First-principles data

At the r²SCAN+rVV10 level, Sr3ZnBi [C2/m] shows a unit cell volume of 752.4 Å³, a number of formula units Z of 4 and a volume per atom of 37.62 Å³. At the r²SCAN level, Cs4Al2O4(O2) [P-1] shows a unit cell volume (Z = 2) of 519.6 Å³. According to GGA-PBEsol, MnFeCo5 [P2/m] (remark: doubtful) has a unit cell volume (14 atoms) of 144.2 Å³. According to GGA-PBE, AgCuNiSn [F-43m] has a unit cell volume of 246.4 Å³ and a number of formula units Z of 4.